We ran r²SCAN on α-TiNBr [Pmmn] and found that its closest approach in energy of the next band to the lowest conduction band in the vicinity of the CBM is 1.27 eV, its closest approach in energy of the top valence band to the next lower band around the VBM is 0.15 eV and its electron DOS effective mass m*de (limited, r2SCAN) is 0.43 m0.